formula	space group	functional	magnetic moment at the Pu site [μ_B]
RbTlPuF6	P-31c	r2SCAN+U	3.51